Simulation summary

r2SCAN gives SrLaIn2 (Pmmm) a plasma frequency ω_p of 3.57 eV, a r.m.s. Fermi speed of 5.90 ×10⁵ m/s, a ρ_0 × λ of 24.7 ×10⁻¹⁶ Ω m², a minimum unscreened plasma frequency of 2.79 eV, a maximum plasma frequency of 4.51 eV and a resistivity × MFP along the best axis of 15.8 ×10⁻¹⁶ Ω m².

PBEsol+D3 gives trigonal ordered InP0.75As0.25 (#156) an average electron effective mass of 0.04 m₀.

HSE06 predicts that rhombohedral AsO3Sc (#160) has a cell volume per atom of 14.6 Å³/atom.

HSE06+D3 predicts that Si6H12N3OP (R3m) has a cell volume per atom of 13.0 Å³/atom.

r2SCAN predicts that monoclinic Cs2H8Mg3 (#12) has a hull distance of 34 meV/atom, an atomization energy per atom of 2.22 eV per atom and a ρ_calc of 2.64 g/cc.

r2SCAN predicts that tetragonal PdPtV2 (#123) (remark: The state that began with all its spins parallel has lost its moments, and lies 54 meV per spin above this order in r2SCAN, which is far less than parallel spins do in the model. So its spins don't follow the model, and none of these values can be relied on) has an antiferromagnetic transition temperature of 339 K, a T_MF of 523 K, a Weiss temperature of -1210 K, a bandwidth of spin-wave excitations of 249 meV and a maximum magnon velocity of 84 km/s.

r2SCAN+rVV10 predicts that SbH (C2/m) has a cell volume per atom of 26.9 Å³/atom.

r2SCAN predicts that TiAuAl (F-43m) has a band gap pressure coefficient of 10.4 meV/GPa, a calculated derivative of the band gap with respect to ln V of -1.36 eV, a calculated derivative of the smallest direct gap with respect to ln V of -0.98 eV and a bulk modulus of 131 GPa.